{"formula": "Sr6IrPt", "sg": "#38", "xc": "r2SCAN+rVV10", "bare Drude plasma energy [eV]": 2.46, "lowest bare plasma energy over all polarisations [eV]": 1.92, "lowest plasmon energy [eV]": 6.43, "negative of the ratio of the real to the imaginary part of the permittivity at 633 nm": 0.33, "solar absorptance of an opaque sample [%]": 47, "visible light transmittance of a 10 nm film [%]": 43}
{"formula": "Mg3NBi", "sg": "#221", "xc": "LDA", "minimum optical phonon frequency ω_min at the Γ point (imaginary modes negative) [cm⁻¹]": 142.8}
{"formula": "HP2-SiS2", "case": "aluminum substitutional on silicon (Al_Si), Wyckoff position 4e (0.37, 0.13, 0.0), at the chemical potential limit most favorable to the defect", "xc": "r2SCAN with HSE06 band edges", "remark": "further charges may be stable", "defect formation energy of the +3 charge state for E_F at the valence band edge [eV]": 1.78, "defect formation energy of the +1 charge state for E_F at the valence band edge [eV]": 1.63, "defect formation energy of the 0 charge state for E_F at the valence band edge [eV]": 1.04, "defect formation energy of the -1 charge state for E_F at the valence band edge [eV]": 2.14}
{"formula": "SrIn2GeSi", "sg": "#156", "xc": "r²SCAN", "free-carrier plasma frequency [eV]": 1.50, "rms Fermi velocity ⟨v_F²⟩^(1/2) [×10⁵ m/s]": 5.09, "resistivity–mean free path product (ρλ) [×10⁻¹⁶ Ω m²]": 126, "minimum plasma frequency [eV]": 1.17, "maximum Drude plasma frequency [eV]": 1.63, "ρλ product along the best axis [×10⁻¹⁶ Ω m²]": 113}
{"formula": "C13H8ClCuN5O", "sg": "#11", "xc": "r2SCAN+rVV10", "magnetization M [μ_B/atom]": 0.00}
{"formula": "TiV2Cu", "sg": "P4mm", "xc": "r²SCAN", "⟨V_Bader⟩(Ti) [Å3]": 11.6, "⟨V_Bader⟩(V) [Å3]": 14.0, "⟨V_Bader⟩(Cu) [Å3]": 16.8}
{"formula": "CaPtN", "sg": "#131", "case": "+3% (110) biaxial strain", "xc": "HSE06", "calculated bandgap energy [eV]": 0.00}
{"formula": "Al4Se3Po2", "sg": "C2/m", "xc": "r²SCAN", "minimum optical phonon frequency ω_min at the Γ point (imaginary modes negative) [cm⁻¹]": 29.37}
{"formula": "Li2SiSeS2", "sg": "#36", "xc": "r2SCAN shifted to the HSE06 gap", "energy at which direct absorption first reaches 1 per micrometre [eV]": 4.18, "calculated absorption onset relative to the band gap [eV]": 0.22, "energy at which direct absorption first reaches 10 per micrometre [eV]": 4.69, "absorption coefficient at 589 nm from direct transitions [per μm]": 0.00, "maximum theoretical PV efficiency for a 0.5-micrometer-thick absorber (direct absorption only) [%]": 0.0}
{"formula": "CuPdNi2Ge2", "sg": "#99", "xc": "r2SCAN+rVV10", "formation energy from the elements [eV/atom]": -0.23}
{"formula": "Ca2Mg3Rh2", "sg": "C2/m", "xc": "r²SCAN", "imaginary part of the dielectric constant due to interband transitions at 0.5 eV": 77, "imaginary part of the dielectric constant due to interband transitions at 0.75 eV": 48, "imaginary part of the dielectric constant due to interband transitions at 1 eV": 25, "imaginary part of the dielectric constant due to interband transitions at 1.25 eV": 18, "imaginary part of the dielectric constant due to interband transitions at 1.5 eV": 15, "imaginary part of the dielectric constant due to interband transitions at 2 eV": 11}
{"formula": "Ni14GeAs", "sg": "#123", "xc": "r²SCAN", "formation energy from the elements [eV/atom]": -0.06}
{"formula": "Mg4Te3S", "sg": "Pmn21", "xc": "the study of doping limits (r2SCAN+rVV10, against HSE06's band edges)", "n-type doping limit below the CBM [eV]": -0.17}
{"formula": "C9H16O5", "sg": "#4", "xc": "r2SCAN+rVV10 shifted to the HSE06 gap", "refractive index extrapolated to infinite wavelength": 1.58, "optical dielectric constant": 2.50, "refractive index at a wavelength of 589 nm": 1.59, "long-wavelength birefringence": 0.009, "birefringence at 589 nm": 0.009, "Abbe value": 79}
{"formula": "ordered ScTe0.5S0.5", "sg": "#160", "xc": "r²SCAN", "average volume per atom [Å³/atom]": 21.1}
{"formula": "La2OS2", "sg": "#129", "xc": "rVV10", "remark": "without LO-TO splitting", "highest-frequency Γ mode without LO–TO splitting [cm⁻¹]": 463}
{"formula": "La2ScTiO6", "sg": "P21/c", "xc": "r2SCAN+U", "Sc quadrupolar coupling magnitude [MHz]": 4.53, "highest ν_NQR(Sc) [MHz]": 0.895, "EFG V_zz (Ti) [×10²¹ V/m²]": -7.02, "EFG asymmetry parameter η at the Ti site": 0.78, "Ti quadrupolar coupling magnitude [MHz]": 41.9, "highest ν_NQR(Ti) [MHz]": 8.39}
{"formula": "Zr3O2", "sg": "#167", "xc": "r²SCAN", "ρλ along the worst axis [×10⁻¹⁶ Ω m²]": 76.0}
{"formula": "Zn2VN3", "sg": "Cmc21", "case": "C on N's site, site 4a at 0 0.35 0.85, in equilibrium with the phases into which the crystal would decompose", "xc": "r2SCAN with HSE06 band edges", "defect formation energy of the +2 charge state for E_F at the valence band edge [eV]": 1.87, "defect formation energy of the 0 charge state for E_F at the valence band edge [eV]": 3.13, "defect formation energy of the -1 charge state for E_F at the valence band edge [eV]": 4.07}
{"formula": "NiAu2In", "sg": "P4/mmm", "case": "on the lattice of PdAu2In", "xc": "HSE06", "density of states within about 0.2 eV of the Fermi energy [states/eV per atom]": 0.303, "spin polarisation in the vicinity of the Fermi level [%]": 9.51, "maximum site-projected spin moment [μB]": 0.404}
{"formula": "CaZnIn5", "sg": "P4/mmm", "xc": "r²SCAN", "Zn quadrupolar coupling magnitude [MHz]": 0.403, "highest ν_NQR(Zn) [MHz]": 0.121}
{"formula": "Sc2Nb3Si3", "sg": "Amm2", "xc": "r²SCAN", "ρλ along the worst axis [×10⁻¹⁶ Ω m²]": 56.1}
{"formula": "Zr2Co2Ag", "sg": "#127", "xc": "r²SCAN", "N(E_F) [per eV per atom]": 0.68}
{"formula": "Sr3Cu2RuO9", "sg": "#164", "xc": "r2SCAN+U", "average volume per atom [Å³/atom]": 11.7}
{"formula": "Sr2ScCrAsO3", "sg": "P4/nmm", "xc": "r²SCAN", "Fermi-level DOS projected onto Sr 4d orbitals (per eV per Sr atom)": 0.046, "Fermi-level DOS projected onto Sc 3d orbitals (per eV per Sc atom)": 0.010, "Fermi-level DOS projected onto Cr 3d orbitals (per eV per Cr atom)": 1.05, "Fermi-level DOS projected onto As 4s orbitals (per eV per As atom)": 0.020, "Fermi-level DOS projected onto As 4p orbitals (per eV per As atom)": 0.51, "Fermi-level DOS projected onto O 2p orbitals (per eV per O atom)": 0.014}
{"formula": "ordered CsGdSe0.5S1.5", "sg": "#156", "xc": "HSE06", "calculated bandgap energy [eV]": 2.74}
{"formula": "MgCdZn2Te4", "sg": "I-42m", "case": "Al on Zn's site", "xc": "HSE06", "transition level ε(+/0) measured from the VBM [eV]": 2.22, "transition level ε(+/0) measured down from the CBM [eV]": 0.02}
{"formula": "Al2GeTe", "sg": "#122", "xc": "Boltzmann equation in the hybrid HSE06", "relative coherence contribution to the lattice thermal conductivity at room temperature (BTE, HSE06) [%]": 0.63, "ratio of largest to smallest principal lattice thermal conductivity at room temperature from the phonon Boltzmann equation at the HSE06 level": 1.08, "smallest principal value of the HSE06 BTE lattice thermal conductivity tensor at room temperature [W/mK]": 21.37, "mean ratio of phonon linewidth to phonon frequency at room temperature from the Boltzmann equation with HSE06 force constants [%]": 0.74, "directionally averaged HSE06 κ_L at room temperature [W/mK]": 22.47}
{"formula": "La2Ir5AlB2", "sg": "#127", "xc": "r²SCAN", "⟨V_Bader⟩(La) [Å3]": 16.6, "⟨V_Bader⟩(Ir) [Å3]": 19.7, "⟨V_Bader⟩(Al) [Å3]": 7.5, "⟨V_Bader⟩(B) [Å3]": 7.2}
{"formula": "RaZnO2", "sg": "P3121", "xc": "r²SCAN", "⟨V_Bader⟩(Ra) [Å3]": 28.1, "⟨V_Bader⟩(Zn) [Å3]": 11.5, "⟨V_Bader⟩(O) [Å3]": 15.7}
{"formula": "Dy4Mg3Co2", "sg": "#10", "xc": "r²SCAN", "average volume per atom [Å³/atom]": 23.8}
{"formula": "CsRb3Ag2Bi2", "sg": "Pm", "xc": "r2SCAN+rVV10 shifted to the HSE06 gap", "calculated absorption onset relative to the band gap [eV]": 0.50, "energy at which direct absorption first reaches 10 per micrometre [eV]": 2.17, "absorption coefficient at 589 nm from direct transitions [per μm]": 7.3, "maximum theoretical PV efficiency for a 0.5-micrometer-thick absorber (direct absorption only) [%]": 18.7}